DFT results

crystal  symmetry  method  result
Ge2ON2  Cmc21  r²SCAN  rms atomic displacement of germanium per Cartesian direction at 0 K 0.034 Å; rms atomic displacement of oxygen per Cartesian direction at 0 K 0.060 Å; rms atomic displacement of nitrogen per Cartesian direction at 0 K 0.053 Å
Heusler LuPd2Sn  -  r²SCAN  rms atomic displacement of lutetium per Cartesian direction at 0 K 0.034 Å; rms atomic displacement of palladium per Cartesian direction at 0 K 0.048 Å; rms atomic displacement of tin per Cartesian direction at 0 K 0.037 Å
Rb5CuO2Te  P4/mmm  r2SCAN+rVV10  rms atomic displacement of rubidium per Cartesian direction at 0 K 0.056 Å; rms atomic displacement of copper per Cartesian direction at 0 K 0.049 Å; rms atomic displacement of oxygen per Cartesian direction at 0 K 0.069 Å; rms atomic displacement of tellurium per Cartesian direction at 0 K 0.048 Å
orthorhombic BaCaZnSb2  Cmc21, #36  r2SCAN+rVV10  rms atomic displacement of barium per Cartesian direction at 0 K 0.043 Å; rms atomic displacement of calcium per Cartesian direction at 0 K 0.053 Å; rms atomic displacement of zinc per Cartesian direction at 0 K 0.051 Å; rms atomic displacement of antimony per Cartesian direction at 0 K 0.039 Å
chalcopyrite MgGeAs2  -  r²SCAN  rms atomic displacement of magnesium per Cartesian direction at 0 K 0.061 Å; rms atomic displacement of germanium per Cartesian direction at 0 K 0.042 Å; rms atomic displacement of arsenic per Cartesian direction at 0 K 0.044 Å
orthorhombic Pd7Se4  P21212, #18  r²SCAN  rms atomic displacement of palladium per Cartesian direction at 0 K 0.040 Å; rms atomic displacement of selenium per Cartesian direction at 0 K 0.040 Å
Zn2TiO4  Fd-3m  r²SCAN  rms atomic displacement of zinc per Cartesian direction at 0 K 0.041 Å; rms atomic displacement of titanium per Cartesian direction at 0 K 0.038 Å; rms atomic displacement of oxygen per Cartesian direction at 0 K 0.056 Å
tetragonal Pu2Pd2In  P4/mbm, #127  r²SCAN  rms atomic displacement of plutonium per Cartesian direction at 0 K 0.033 Å; rms atomic displacement of palladium per Cartesian direction at 0 K 0.043 Å; rms atomic displacement of indium per Cartesian direction at 0 K 0.042 Å
trigonal MgTiTeO6  P-31c, #163  r²SCAN  rms atomic displacement of magnesium per Cartesian direction at 0 K 0.055 Å; rms atomic displacement of titanium per Cartesian direction at 0 K 0.041 Å; rms atomic displacement of tellurium per Cartesian direction at 0 K 0.030 Å; rms atomic displacement of oxygen per Cartesian direction at 0 K 0.053 Å
orthorhombic Th2B2C3  Pnnm, #58  r²SCAN  rms atomic displacement of thorium per Cartesian direction at 0 K 0.027 Å; rms atomic displacement of boron per Cartesian direction at 0 K 0.057 Å; rms atomic displacement of carbon per Cartesian direction at 0 K 0.057 Å
K3SbS3  P213  r2SCAN+rVV10  rms atomic displacement of potassium per Cartesian direction at 0 K 0.066 Å; rms atomic displacement of antimony per Cartesian direction at 0 K 0.045 Å; rms atomic displacement of sulfur per Cartesian direction at 0 K 0.062 Å
BaLa2S4  Pnma  r2SCAN+rVV10  rms atomic displacement of barium per Cartesian direction at 0 K 0.039 Å; rms atomic displacement of lanthanum per Cartesian direction at 0 K 0.037 Å; rms atomic displacement of sulfur per Cartesian direction at 0 K 0.054 Å